Simulation summary

Zr3Rh5 (Cmcm), (221) surface
functional: r²SCAN
surface energy σ: 2.11 J m-2

monoclinic KCa(NH2)3(001) (#14), H termination above NH (out of NH3), 2 H (out of NH3), N and K
functional: r²SCAN
surface energy σ: 0.34 J m-2

Cu2AlBSe4 (I-4), (101) surface
functional: r²SCAN
surface energy σ: 0.38 J m-2

Cu4Te5S (Pmmn), (010) surface
functional: r²SCAN
surface energy σ: 0.23 J m-2

Ni5Ge (Cmme), (021) surface
functional: r²SCAN
surface energy σ: 2.19 J m-2

Fe3Si (Pm-3n), (111) surface
functional: r²SCAN
surface energy σ: 2.21 J m-2

Sr2PI (R-3m), (10-14) surface
functional: r²SCAN
surface energy σ: 0.40 J m-2

LaPdSiN (P4/nmm), (001) surface, ending in N over La
functional: r²SCAN
surface energy σ: 1.24 J m-2

orthorhombic Ba3SiO(121) (#62)
functional: r²SCAN
remark: perhaps lowered by a distortion
surface energy σ: 0.49 J m-2

orthorhombic strontium gadolinium oxide (SrGd2O4) (#62), (100)-oriented surface, a half layer of Sr termination above O, O and Gd
functional: r²SCAN
surface energy σ: 1.08 J m-2

ZnZrN2 (Pna21), (100) surface
functional: r²SCAN
surface energy σ: 1.60 J m-2

tetragonal Ir8Pd intermetallic (#139), (110)-oriented surface, film thickness 11.5 Å
functional: PBEsol
surface energy σ: 3.38 J m-2

B3 BeS(110)
functional: r2SCAN+rVV10
surface energy σ: 0.87 J m-2

tetragonal CuScTiSe2S2(110) (#91)
functional: r²SCAN
surface energy σ: 0.51 J m-2

MoFe2B4 (Immm), (121) surface
functional: r²SCAN
surface energy σ: 2.02 J m-2

AlTi4N3 (P63/mmc), (10-10) surface
functional: r²SCAN
surface energy σ: 1.92 J m-2